Computed values

Within r2SCAN + SOC, hexagonal In3Fe2Hf3 (space group P-62m, hexagonal) is found to have a Fe orbital moment for magnetization along the c axis of 0.064 μB and an orbital moment per Fe atom (M ∥ a) of 0.082 μB.
Within r2SCAN+rVV10, a monoclinic Al2La2Ge3(10-1) slab (space group C2/m, monoclinic) is found to have a work function of 3.44 eV.
Ba2TiSnSe6 (space group Fm-3m) was studied in MACE-MPA-0 (machine-learned potential), where its Hill shear modulus equals 14.50 GPa, its VRH Young's modulus equals 38.84 GPa, its second-order elastic constant C11 equals 65.60 GPa, its second-order elastic constant C12 equals 27.56 GPa, its second-order elastic constant C44 equals 12.08 GPa and its Poisson's ratio νH in the Hill approximation equals 0.339.
Within r2SCAN+rVV10, TiSi2 (010) (Cmcm) deposited on TiC (100) (Fm-3m) is found to have a work of interfacial separation of 2.71 J m⁻², a shortest interfacial contact distance of 1.85 Å and a work function difference (TiSi2 minus TiC) of -0.0185 eV.
Within HSE06, tetragonal Bi2MnSr (space group I-4m2, tetragonal) (6 GPa) is found to have a net magnetic moment μ of 0.00 μB/atom.
a tetragonal ordered Mg0.4Zn0.6Se0.2S0.8(001) slab (space group I-4m2, tetragonal) (outermost layer a half-occupied layer of Zn, subsurface S, Zn, S and Mg) was studied in r²SCAN, where its vertical relaxation of surface zinc (negative towards the centre of the slab) equals -1.06 Å.
rhombohedral ordered ZrPtGe0.5Sn0.5 (space group R3m, rhombohedral) was studied in SevenNet-0 (machine-learned potential), where its minimum optical phonon frequency ω_min at the Γ point (imaginary modes negative) equals 47.19 cm^-1.
Within r2SCAN-L, monoclinic GaInRb2As2O (space group Cm, monoclinic) (2 GPa) (remark: doubtful) is found to have an electron band mass of 0.31 m_0.